PBE run on trigonal Hf2N3Na (#164) finished: net magnetic moment μ = 0.00 μ_B/atom
PBE run on Ca3La3Tl2N2 (Cmmm) finished: net magnetic moment μ = 0.00 μ_B/atom
PBE run on fluorite-type ytterbium difluoride finished: net magnetic moment μ = 0.00 μ_B/atom
r²SCAN run on ScOsSi (P-62m) finished: net magnetic moment μ = 0.00 μ_B/atom
r²SCAN run on CoNi5In2 (Amm2) finished: net magnetic moment μ = 0.00 μ_B/atom
r²SCAN run on ScH2(BH4) (Pban) finished: net magnetic moment μ = 0.00 μ_B/atom
r²SCAN run on tetragonal CaGa2LaRu2 (#99) finished: net magnetic moment μ = 0.00 μ_B/atom
r2SCAN+U run on LiNd3YbNiO8 (C2) (remark: 4f moments left out) finished: net magnetic moment μ = 0.00 μ_B/atom
r²SCAN run on orthorhombic KLa2O12RbTi4 (#38) finished: net magnetic moment μ = 0.00 μ_B/atom
r²SCAN run on AlBC2 (R-3m) finished: net magnetic moment μ = 0.00 μ_B/atom
r2SCAN+rVV10 run on hexagonal Ca5Pb3 (#193) finished: net magnetic moment μ = 0.00 μ_B/atom
r2SCAN+rVV10 run on monoclinic AuBiLi2Se3 (#9) finished: net magnetic moment μ = 0.00 μ_B/atom
PBEsol run on tetragonal Cd4LaPt3 (#123) finished: net magnetic moment μ = 0.00 μ_B/atom
PBE run on hexagonal LuN2Nb (#194) finished: net magnetic moment μ = 0.00 μ_B/atom
r2SCAN+rVV10 run on orthorhombic LaSbSe (#62) finished: net magnetic moment μ = 0.00 μ_B/atom
r²SCAN run on monoclinic GdHgNaO3 (#11) finished: net magnetic moment μ = 0.00 μ_B/atom